Simulation summary

[DFT (r2SCAN)] (100)-oriented Ca₂Pd₂Ga surface (C2/c, no. 15), 14.3 Å film: average distance from each atom to its closest neighbor = 2.695 Å, film thickness t from the outermost nuclear positions = 12.74 Å, minimum nearest-neighbour distance = 2.483 Å
[DFT (r2SCAN)] L12 ZrAl₃ (Pm-3m, no. 221), on the lattice of ZrPt3: average distance from each atom to its closest neighbor = 2.844 Å, average Al-site bond length (12 nearest neighbors) = 2.844 Å
[DFT (r2SCAN)] (100)-oriented Zn₂In₃ surface (P4/mbm, no. 127), 14.4 Å film: average distance from each atom to its closest neighbor = 2.726 Å, film thickness t from the outermost nuclear positions = 13.19 Å, minimum nearest-neighbour distance = 2.520 Å
[DFT (r2SCAN)] A15 Ti₃Ir, +3.6% biaxial strain in the (001) plane, other dimensions held: average distance from each atom to its closest neighbor = 2.619 Å, min. Ir–1NN distance = 2.814 Å, longest Ir–X distance (X = first-shell neighbor) = 2.892 Å
[DFT (r2SCAN)] Hf₂VIn (P4/mmm, no. 123), +1% biaxial strain in the (001) plane, other dimensions held: average distance from each atom to its closest neighbor = 2.911 Å, min. Hf–1NN distance = 2.854 Å, longest Hf–X distance (X = first-shell neighbor) = 3.422 Å
[DFT (r2SCAN)] PoGa₂S₄ (I4/m, no. 87), +3.6% biaxial strain in the (001) plane, other dimensions held: average distance from each atom to its closest neighbor = 2.370 Å, min. S–1NN distance = 2.301 Å, longest S–X distance (X = first-shell neighbor) = 2.301 Å
[DFT (r2SCAN)] NiCu₆ (C2/m, no. 12), +1.5% uniaxial strain along [010], other dimensions held: average distance from each atom to its closest neighbor = 2.503 Å, min. Ni–1NN distance = 2.502 Å, longest Ni–X distance (X = first-shell neighbor) = 2.555 Å
[r²SCAN+rVV10] SnPS₃ (R-3, no. 148), -3% uniaxial strain along [11-20], other dimensions held: average distance from each atom to its closest neighbor = 2.193 Å, min. P–1NN distance = 2.019 Å, longest P–X distance (X = first-shell neighbor) = 2.213 Å